First-principles data

| compound | space group | case | method | result |
|---|---|---|---|---|
| barium metatantalate | P$\bar{3}$1m | substitutional iron impurity at the tantalum site, in the growth that favours it most | r²SCAN with HSE06 band edges | defect formation energy at the valence band maximum (q = 0) 1.41 eV; defect formation energy at the valence band maximum (q = -1) 3.81 eV; defect formation energy at the valence band maximum (q = -2) 6.70 eV; defect formation energy at the valence band maximum (q = -3) 11.98 eV |
| lithium hexafluoroantimonate | R$\bar{3}$ | hydrogen in an interstitial position | r²SCAN with HSE06 band edges | (1+/0) thermodynamic transition level above the valence band edge 5.88 eV; (1+/0) thermodynamic transition level below the conduction band edge 1.88 eV; (0/1-) thermodynamic transition level above the valence band edge 6.33 eV; (0/1-) thermodynamic transition level below the conduction band edge 1.43 eV |
| SrPbV$_{2}$O$_{8}$ | P$\bar{3}$ | - | HSEsol | theoretical min. direct gap 3.872 eV |
| Hf$_{3}$Ni$_{2}$Ge$_{3}$ | Cmcm | - | HSE06 | theoretical bandgap energy 0.00 eV |